At the r²SCAN+rVV10 level, SrGaAlTe<sub>4</sub> (P4/nbm) shows a field gradient Vzz (Sr) of 1.67 ×10²¹ V/m², a field gradient's asymmetry (Sr) of 0.00, a quadrupole coupling size (Sr) of 12.3 MHz, a highest NQR line (Sr) of 2.06 MHz, a field gradient Vzz (Ga) of -0.51 ×10²¹ V/m² and a field gradient's asymmetry (Ga) of 0.00.
According to r²SCAN, CrCoIrAl (F-43m) has a net magnetic moment of 0.8 μB/atom.
At the r²SCAN+rVV10 level, CaHg<sub>3</sub>As<sub>6</sub>O<sub>18</sub>Br<sub>2</sub> (P1) shows a net magnetic moment of 0.0 μB/atom.
At the r²SCAN+rVV10 level, Rb<sub>2</sub>PaCl<sub>7</sub> (C2/c) shows a field gradient Vzz (Rb) of -2.36 ×10²¹ V/m², a field gradient's asymmetry (Rb) of 0.65, a quadrupole coupling size (Rb) of 7.63 MHz, a highest NQR line (Rb) of 4.08 MHz, a field gradient Vzz (Pa) of -23.7 ×10²¹ V/m² and a field gradient's asymmetry (Pa) of 0.55.